Computed values

Formula	Symmetry	Method	Result
MoCo2Al	Fm-3m	EAM (force field)	unit cell volume (Z = 4) 218.7 Å³
Tm4CdHgS8	F-43m	MACE-MPA-0 (machine-learned potential)	unit cell volume 1415 Å³; number of atoms in the cell 56
Pb4CdTeS4	Immm	DFT-HSE06	unit cell volume 534.6 Å³; number of atoms in the cell 20
CsHgSb	C2/m	r2SCAN+rVV10	unit cell volume (Z = 8) 1076 Å³; volume per atom 44.83 Å³
AsTe2	C2/m	HSE06+D3(BJ)	unit cell volume 323.5 Å³; number of atoms in the cell 12
Ca2CdSeO6	Fm-3m	SevenNet-0 (machine-learned potential)	unit cell volume 504.6 Å³; number of formula units Z 4
K2TaNbO6	R3m	DFT-HSE06	unit cell volume (hexagonal axes, 30 atoms) 384.3 Å³
AlGaN2	P3m1	PET-OMAD-S (machine-learned potential)	unit cell volume 131.1 Å³; number of atoms in the cell 12
InGa5AlAs7	R3m	DFT-PBEsol	unit cell volume (hexagonal axes, 42 atoms) 984.6 Å³; volume per atom 23.44 Å³
HgPdS2	P21/c	r2SCAN+rVV10	unit cell volume 162.6 Å³; number of formula units Z 2
double perovskite Cs2NaInCl6	-	DFT-PBEsol	unit cell volume (Z = 4) 1152 Å³; volume per atom 28.79 Å³
Sb2CrO2S3	I4/mmm	BEEF-vdW	unit cell volume (Z = 2) 266.1 Å³
B3 BeTe	-	PET-OMAD-S+D3(BJ) (machine-learned potential)	unit cell volume (8 atoms) 170.5 Å³
Eu2H3I	P-3m1	DFT-PBEsol	unit cell volume 102.8 Å³; number of atoms in the cell 6
Sc2TiB6	R-3m	PET-OMAD-S (machine-learned potential)	unit cell volume (hexagonal axes, Z = 3) 251.3 Å³
AlZr3GeSiTe3	Pmn21	r2SCAN+rVV10	unit cell volume (Z = 2) 386.5 Å³
Fe4Te3SeS4	Cm	mBEEF	unit cell volume 405.7 Å³; number of formula units Z 2
KYSb4O12	P-31m	DFT-r2SCAN	unit cell volume (Z = 1) 260.8 Å³
ZrTiSi4	F222	DFT-PBE	unit cell volume (24 atoms) 372.0 Å³
BaSn5	P6/mmm	optB88-vdW	unit cell volume (Z = 1) 184.5 Å³; volume per atom 30.75 Å³
RhPoBr	C2/m	HSE06+D3	unit cell volume (12 atoms) 307.5 Å³
ZnCd3S4	P-43m	Stillinger-Weber (force field)	unit cell volume (8 atoms) 188.3 Å³
WCo7	Pmm2	PET-OMat-S (machine-learned potential)	unit cell volume 91.38 Å³; number of atoms in the cell 8; volume per atom 11.42 Å³
TiWB2	Pmc21	DFT-PBEsol	unit cell volume (Z = 2) 80.98 Å³; volume per atom 10.12 Å³